First-principles data

1. ScLu₂TaO₇ [Cmcm]: r2SCAN cell volume (44 atoms) 541.7 Å³
2. Hf3Ti2MoN6 [Pm]: r2SCAN unit-cell volume 128.1 Å³, number of formula units Z 1
3. Na4SeS [P4/mmm]: WC unit cell volume (6 atoms) 149.1 Å³
4. SnPbSi₂CGe₃ [Cm]: PBEsol conventional cell volume 350.4 Å³, number of formula units Z 2